First-principles data

We ran r2SCAN on PdB2O4 in I-42d, #122 and found that its largest Pockels coefficient is 0.09 pm/V, its largest n3r is 0.79 pm/V and its largest n3r over the permittivity along the field is 0.12 pm/V.

When Ca2LaSbO6 in Pc is calculated with r2SCAN, the largest Pockels coefficient is 2.41 pm/V, the largest n3r is 18.0 pm/V and the largest n3r over the permittivity along the field is 0.99 pm/V.

We ran r2SCAN on MgGa2O4 in P4122 and found that its largest Pockels coefficient is 0.02 pm/V, its largest n3r is 0.14 pm/V and its largest n3r over the permittivity along the field is 0.02 pm/V.

We ran r2SCAN and r2SCAN+rVV10 on Al2Ag2TeSe3 in C2, #5 and found that its largest Pockels coefficient is 3.53 pm/V, its largest n3r is 59.5 pm/V and its largest n3r over the permittivity along the field is 6.73 pm/V.

We ran r2SCAN and r2SCAN+rVV10 on CdMgSe2 in I-42d, #122 and found that its largest Pockels coefficient is 2.70 pm/V, its largest n3r is 31.6 pm/V and its largest n3r over the permittivity along the field is 3.94 pm/V.

We ran r2SCAN on K2ThF6 in P-62m and found that its largest Pockels coefficient is 1.00 pm/V, its largest n3r is 3.30 pm/V and its largest n3r over the permittivity along the field is 0.56 pm/V.

When As2TeSe2 in R3m is calculated with r2SCAN and r2SCAN+rVV10, the largest Pockels coefficient is 17.1 pm/V, the largest n3r is 2568 pm/V and the largest n3r over the permittivity along the field is 26.5 pm/V.

We ran r2SCAN on calcium hafnium oxide (CaHfO3) in P4mm, #99 and found that its largest Pockels coefficient is 17.0 pm/V, its largest n3r is 129 pm/V and its largest n3r over the permittivity along the field is 3.91 pm/V.

When In5P3S3 in Pmm2, #25 is calculated with r2SCAN and r2SCAN+rVV10, the largest Pockels coefficient is 5.05 pm/V, the largest n3r is 99.6 pm/V and the largest n3r over the permittivity along the field is 7.30 pm/V.

When SnTiO4 in I41md, #109 is calculated with r2SCAN, the largest Pockels coefficient is 4.49 pm/V, the largest n3r is 57.5 pm/V and the largest n3r over the permittivity along the field is 0.77 pm/V.

When Mg3BaGeN4 in Cm, #8 is calculated with r2SCAN, the largest Pockels coefficient is 4.51 pm/V, the largest n3r is 57.4 pm/V and the largest n3r over the permittivity along the field is 3.66 pm/V.

We ran r2SCAN on Ba3SrSi8O8N8 in P1 and found that its largest Pockels coefficient is 1.00 pm/V, its largest n3r is 6.25 pm/V and its largest n3r over the permittivity along the field is 0.56 pm/V.

When SnCd2GeP4 in I-4, #82 is calculated with r2SCAN, the largest Pockels coefficient is 4.69 pm/V, the largest n3r is 167 pm/V and the largest n3r over the permittivity along the field is 12.3 pm/V.

We ran r2SCAN and r2SCAN+rVV10 on Ca3GeSe4 in Pmm2, #25 and found that its largest Pockels coefficient is 106 pm/V, its largest n3r is 2525 pm/V and its largest n3r over the permittivity along the field is 64.8 pm/V.

We ran r2SCAN and r2SCAN+rVV10 on NbAg3Se2S2 in Cmm2, #35 and found that its largest Pockels coefficient is 0.76 pm/V, its largest n3r is 8.85 pm/V and its largest n3r over the permittivity along the field is 1.61 pm/V.

When GaInZnSe4 in I-4, #82 is calculated with r2SCAN and r2SCAN+rVV10, the largest Pockels coefficient is 4.18 pm/V, the largest n3r is 76.3 pm/V and the largest n3r over the permittivity along the field is 7.46 pm/V.

We ran r2SCAN on AlF3 in Pm-3m and found that its largest Pockels coefficient is 0.00 pm/V, its largest n3r is 0.00 pm/V and its largest n3r over the permittivity along the field is 0.00 pm/V.

When Ba2BiVO6 in Cmc21 is calculated with r2SCAN, the largest Pockels coefficient is 2.17 pm/V, the largest n3r is 14.2 pm/V and the largest n3r over the permittivity along the field is 1.17 pm/V.

We ran r2SCAN on Sn2Al2S5 in Pna21, #33 and found that its largest Pockels coefficient is 11.9 pm/V, its largest n3r is 235 pm/V and its largest n3r over the permittivity along the field is 10.7 pm/V.